Simulation summary

We ran r2SCAN+rVV10 on Rb₃Np₂S₇ in Cmmm, #65 and found that its unit cell volume (24 atoms) is 670.8 Å³.

We ran r²SCAN on V₂Ru₂Ge in R3̄m, #166 and found that its cell volume (hexagonal axes, 15 atoms) is 198.8 Å³.

We ran r2SCAN+U on CaMnO₂Br in C2/m, #12 and found that its unit-cell volume (20 atoms) is 345.8 Å³.

When TiGeO₄ in I4̄m2, #119 is calculated with HSE, the cell volume is 130.8 Å³ and the number of atoms in the cell is 12.

We ran MACE-MPA-0 (machine-learned potential) on BaMg₅P₄ in P3̄m1, #164 and found that its cell volume is 222.8 Å³ and its number of atoms in the cell is 10.

We ran r²SCAN on Cs₃PmV₂O₈ in P3̄m1, #164 and found that its cell volume (14 atoms) is 276.4 Å³ and its volume per atom is 19.74 Å³.

We ran r2SCAN+rVV10 on Na₈(O₂)(OH)₆ in P1̄, #2 and found that its unit cell volume is 460.2 Å³ and its number of atoms in the cell is 44.

When normal spinel Mg2SnO4 in Fd-3m is calculated with PBE+U, the cell volume V (Z = 8) is 666.7 Å³ and the volume per atom is 11.91 Å³.

When Ca₅Cd₄Sn in P4/mmm, #123 is calculated with r²SCAN, the volume of the conventional unit cell is 277.8 Å³, the number of atoms in the cell is 10 and the volume per atom is 27.78 Å³.

We ran DFT-LDA on ZnS in C222, #21 and found that its conventional cell volume is 205.6 Å³, its number of atoms in the cell is 12 and its volume per atom is 17.13 Å³.

We ran GGA-PBE on Zr4W3 in P6/mmm and found that its unit cell volume is 139.0 Å³ and its number of formula units Z is 1.

We ran PET-OMat-S (machine-learned potential) on ZrTiCu₄In₂ in P4/mmm, #123 and found that its cell volume (8 atoms) is 127.7 Å³ and its volume per atom is 15.97 Å³.